First-principles data

## Ba₃MoO₆ [No. 14]
r²SCAN results
B_0: 103 GPa

## YGa2Sn [P4/mmm]
r²SCAN results
calculated band gap including spin-orbit coupling: 0.00 eV